Simulation summary

formula	space group	theory	wavenumber of the lowest-lying optical phonon at the Brillouin zone centre (negative if imaginary) [1/cm]
YZrSb	P4/nmm	HSE06	91.34